Simulation summary

In3SeS3 in I-43m by DFT (r2SCAN) → energy above hull 71 meV/atom, cohesive energy 3.33 eV/atom, states at Fermi level 0.27 per eV per atom, unenhanced Sommerfeld coefficient 4.41 mJ/(mol K²), density 5.30 g/cm³
amorphous 94HfO$_{2}$-6TiO$_{2}$ (mol%) by r²SCAN+rVV10 (remark: a learned potential made the glass) → vibrational entropy at 300 K 2.43 k_B per atom, zero-point energy 67.9 meV/atom
PtCuSi in F-43m by DFT (r2SCAN) → energy above hull 58 meV/atom, cohesive energy 5.15 eV/atom, states at Fermi level 0.40 per eV per atom, unenhanced Sommerfeld coefficient 2.82 mJ/(mol K²), density 10.87 g/cm³, formation energy with spin-orbit coupling -0.386 eV/atom
Na$_{3}$Y$_{3}$B$_{4}$O$_{12}$ in P6$_{3}$mc, #186 by DFT (r2SCAN) → vibrational entropy (50 K) 26 J/(mol K), vibrational entropy (100 K) 106 J/(mol K), vibrational entropy (200 K) 271 J/(mol K), vibrational entropy (298 K) 407 J/(mol K), vibrational entropy (600 K) 706 J/(mol K), vibrational entropy (1000 K) 959 J/(mol K)
Au$_{2}$Ba$_{5}$O$_{8}$ in I4/mmm, #139 by DFT (r2SCAN) → isochoric heat capacity (50 K) 100 J/(mol K), isochoric heat capacity (100 K) 188 J/(mol K), isochoric heat capacity (200 K) 284 J/(mol K), isochoric heat capacity (298 K) 324 J/(mol K), isochoric heat capacity (600 K) 360 J/(mol K), isochoric heat capacity (1000 K) 369 J/(mol K)
Zn$_{6}$Au$_{5}$Ag in Immm, #71 by DFT (r2SCAN) → energy above hull 7 meV/atom, cohesive energy 2.60 eV/atom, states at Fermi level 0.21 per eV per atom, unenhanced Sommerfeld coefficient 6.1 mJ/(mol K²), density 13.16 g/cm³, formation energy with spin-orbit coupling -0.207 eV/atom
IrCoGe$_{2}$ in P2$_{1}$, #4, uniaxial strain ε = -0.8% along [001] by PBEsol+DMFT → electronic heat capacity coefficient γ 1.924 mJ/(mol K²)
ZrHfCSb in P$\bar{6}$m2, #187 by DFT (r2SCAN) → energy above hull 81 meV/atom, cohesive energy 6.42 eV/atom, states at Fermi level 0.46 per eV per atom, unenhanced Sommerfeld coefficient 4.32 mJ/(mol K²), density 9.47 g/cm³, formation energy with spin-orbit coupling -0.869 eV/atom
SnY$_{6}$Se$_{4}$ in Cmcm, #63 by r²SCAN+rVV10 → energy above hull 8 meV/atom, cohesive energy 5.36 eV/atom, states at Fermi level 0.58 per eV per atom, unenhanced Sommerfeld coefficient 15.0 mJ/(mol K²), density 5.75 g/cm³, formation energy with spin-orbit coupling -1.693 eV/atom
CuAl alloyed with Co at 4 of 10 Cu positions by DFT (r2SCAN) (remark: it fails the test of stability) → volume change on forming from the elements -3.33 %, heat of formation -0.295 eV/atom, energy above competing phases 0.064 eV/atom
InGaSn3 in P21/m by DFT (r2SCAN) → energy above hull 136 meV/atom, cohesive energy 2.87 eV/atom, states at Fermi level 0.44 per eV per atom, unenhanced Sommerfeld coefficient 5.25 mJ/(mol K²), density 6.69 g/cm³, formation energy with spin-orbit coupling 0.138 eV/atom
L12 Ni$_{3}$Ge in Pm$\bar{3}$m, #221 by r²SCAN, quasi-harmonic to first order, at constant pressure, with the electrons' part, if any → heat capacity at constant pressure at 300 K by r2SCAN 96.0 J/(mol K)
CuTlK$_{2}$Cl$_{5}$ in P4/mmm, #123 by r²SCAN+rVV10 → energy above hull 24 meV/atom, cohesive energy 3.20 eV/atom, states at Fermi level 0.23 per eV per atom, unenhanced Sommerfeld coefficient 4.95 mJ/(mol K²), density 3.65 g/cm³, formation energy with spin-orbit coupling -1.527 eV/atom
CoTi$_{3}$S$_{6}$ in R$\bar{3}$, #148 by PBEsol+DMFT → electronic heat capacity coefficient γ 31.28 mJ/(mol K²); vs expt.: Co0.3333TiS2 (alloy): Sommerfeld coefficient 30 mJ/(mol K²)
HfRu$_{2}$Ge in Fm$\bar{3}$m, #225 by DFT (r2SCAN) → energy above hull 0.0 meV/atom, cohesive energy 6.40 eV/atom, states at Fermi level 0.013 per eV per atom, unenhanced Sommerfeld coefficient 0.12 mJ/(mol K²), density 12.54 g/cm³, formation energy with spin-orbit coupling -0.697 eV/atom
Pt$_{2}$AgS$_{3}$ in P$\bar{3}$m1, #164, element: Ag by r²SCAN, harmonic, at constant volume → harmonic heat capacity at 298 K by r2SCAN 135.0 J/(mol K)